Calculated properties

According to r2SCAN with HSE06 band edges, an In interstitial (In_i) in indium niobate (C2/m) (remark: further charges may be stable) has an ε(+1/+3) − E_v of 2.75 eV and an E_c − ε(+1/+3) of 2.30 eV.
At the r2SCAN with HSE06 band edges level, a F vacancy (VF) in yttrium trifluoride (P63/m) shows an ε(0/+1) − E_v of 7.31 eV, an E_c − ε(0/+1) of 3.12 eV, an ε(−1/0) − E_v of 8.46 eV and an E_c − ε(−1/0) of 1.97 eV.
At the DD-RSH-CAM level, interstitial Ti in MgTi2O2(PO4)2 (P21/c) shows an ε(+3/+4) − E_v of 2.65 eV, an E_c − ε(+3/+4) of 4.50 eV, an ε(+2/+3) − E_v of 3.90 eV and an E_c − ε(+2/+3) of 3.25 eV.
At the hybrid DFT (HSE06) level, a N vacancy (VN) in α-silicon nitride (P31c) (Wyck. 2a, frac. coords. 0 0 0.29) shows an ε(0/+1) − E_v of 2.61 eV, an E_c − ε(0/+1) of 3.53 eV, an ε(−1/0) − E_v of 3.13 eV, an E_c − ε(−1/0) of 3.00 eV, an ε(−2/−1) − E_v of 5.06 eV and an E_c − ε(−2/−1) of 1.07 eV.
According to hybrid DFT (HSE06), In vacancy in InGaN2 (I-42d) (remark: further charges may be stable) has an ε(+2/+3) − E_v of 1.03 eV and an E_c − ε(+2/+3) of 0.47 eV.
According to r2SCAN+rVV10 with HSE06 band edges, F at the S position (FS) in CdCu2GeTe3S (Cm) has an ε(−1/+1) − E_v of 0.33 eV and an E_c − ε(−1/+1) of 0.43 eV.
At the hybrid DFT (HSE06) level, Zn at the Al position paired with Hf at the Al position (ZnAl–HfAl) in alpha-aluminium oxide (R-3c) (remark: Hf_Al–Zn_Al(-2) is lower with its parts further apart) shows an ε(−2/−1) − E_v of 7.69 eV and an E_c − ε(−2/−1) of 0.42 eV.
At the DFT (r2SCAN) level, an interstitial Cl atom (Cl_i) in glassy Al–N–O (42.9 at.% Al, 14.3 at.% N and 42.9 at.% O) (mean value for the sites sampled) (remark: the same calculation in HSE06 failed its lab check in oxides; a learned potential made the glass) shows an ε(0/+1) − E_v of 0.85 eV, an ε(−1/0) − E_v of 0.63 eV and an ε(−1/+1) − E_v of 0.74 eV.